DFT results

crystal  space group  method  cell volume per atom [Å³ per atom]
LaMgBeH7  P1  r²SCAN  9.7